First-principles data

At the MACE-MPA-0 (machine-learned potential) level, Nb$_3$CoNi$_2$Si$_3$ (P3m1, no. 156) shows a unit cell volume (9 atoms) of 136.2 Å³.